compound	symmetry	theory	result
La2Sc3GaN6	Pm	DFT (r2SCAN)	unit-cell volume (12 atoms) 160.5 Å³
Na<sub>5</sub>Hf<sub>2</sub>F<sub>13</sub>	#12	DFT (r2SCAN)	cell volume (40 atoms) 524.4 Å³; volume per atom 13.11 Å³